With DD-RSH-CAM, we obtain for interstitial Al in GaAl7O12 (R-3) (remark: further charges may be stable) a transition level above valence band (+1/0) of 9.33 eV and a transition level below conduction band (+1/0) of 0.05 eV.

With r2SCAN+U, we obtain for BaZnFeF7 (P21/c) a shear modulus of 29.6 GPa, a Young's modulus of 77.0 GPa, a Poisson ratio of 0.30, a density of 4.93 g/cm³, a hydrostatic bulk modulus of 64.6 GPa and a universal anisotropy index of 0.44.

With r2SCAN meta-GGA, we obtain for Sc3FeAu2 (P4/mmm) a plasma frequency of 4.59 eV, a rms Fermi velocity of 4.41 ×10⁵ m/s, a resistivity times mean free path of 11.9 ×10⁻¹⁶ Ω m², a lowest plasma frequency of 1.61 eV, a highest plasma frequency of 5.50 eV and a resistivity times mean free path along best axis of 8.55 ×10⁻¹⁶ Ω m².

With vdW-DF2, we obtain for CaCu5-type LaNi₅ a net magnetic moment of 0.24 μB/atom.

Calculations on Ba₄BiTeSBr (I4̄m2) with DFT (PBEsol) yield a volume of 38.8 Å³/atom.

Calculations on RhInSn₂ (Cmcm) with r2SCAN meta-GGA yield an electrons per atom (filled shells, Sn 5s) of 1.4, a band centre from the Fermi level (filled shells, Sn 5s) of -7.63 eV, an electrons per atom (filled shells, Sn 5p) of 2.5 and a band centre from the Fermi level (filled shells, Sn 5p) of -3.97 eV.

Calculations on glassy HfO₂–TiO₂–Ta₂O₅ (64.5 mol% HfO₂, 26.2 mol% TiO₂, 9.3 mol% Ta₂O₅) with r2SCAN+rVV10 (remark: a learned potential made the glass) yield a Cahill-Pohl minimum thermal conductivity at 300 K of 0.94 W/(m K), a Cahill-Pohl minimum thermal conductivity at high temperature of 1.0 W/(m K), a longitudinal speed of sound of 4.88 km/s and a transverse speed of sound of 2.55 km/s.

Calculations on Be(H2PO2)2 (P41212) with r2SCAN+rVV10 shifted to the HSE06 gap yield an onset of direct absorption at 1 per μm of 7.65 eV, a calculated onset above band gap of 0.13 eV, an onset of direct absorption at 10 per μm of 8.20 eV, a direct absorption at 589 nm of 0.00 per μm and an efficiency of an ideal solar cell 0.5 μm thick by direct absorption of 0.0 %.

Calculations on RbAgBaI₄ (P2₁/m) with r2SCAN+rVV10 yield a nearest neighbours (Ag–I) of 2.77 Å, a nearest neighbours (Ba–I) of 3.43 Å and a nearest neighbours (Rb–I) of 3.58 Å.

With r2SCAN meta-GGA, we obtain for Ti₄CrMn₅ (P4/mmm) an absorption of a small sphere in water (400 to 700 nm) of 13 μm²/μm³ and an absorption of a small sphere in water (700 to 1350 nm) of 6.4 μm²/μm³.

With r2SCAN meta-GGA, we obtain for the (101̄0) facet of YNb₆Sn₆ (P6/mmm) (outermost layer YNb₂Sn₂, subsurface 2 Sn) a work function of 3.90 eV.

Calculations on FeAlN₂ (P4̄m2) with Boltzmann equation in r2SCAN (remark: without scattering by spins) yield a ratio of the best direction's lattice thermal conductivity to the worst's at 300 K by the Boltzmann equation in r2SCAN of 1.23, a lattice thermal conductivity in its worst direction at 300 K by the Boltzmann equation in r2SCAN of 83.67 W/(m K) and a mean lattice thermal conductivity at 300 K by the Boltzmann equation in r2SCAN of 96.43 W/(m K).